Simulation summary

Calculations on neptunium titanium oxide (NpTi2O6) [C2/m] with DFT (r2SCAN) yield an electron effective mass of 14.00 electron masses.